Calculated properties

* Sr2Pt3Zn6 (P-62m), (10-10) surface, 13.3 Å film: HSE06 hybrid DFT density of electronic states g(E) within roughly 0.2 eV on either side of the Fermi level 0.359 states/eV per atom